Formula; Space group; Functional; Energy above the convex hull [meV/atom]; Crystal binding energy relative to isolated atoms [eV per atom]; Volumetric mass density [g/cm³]; Energy of formation including the spin-orbit interaction [eV per atom]
C10H6Cl6HgN2; P-4b2; r2SCAN+rVV10; 241; 4.53; 2.55; -0.154
K2TlLaCl6; P21/c; r2SCAN+rVV10; 68; 3.90; 3.29; -2.252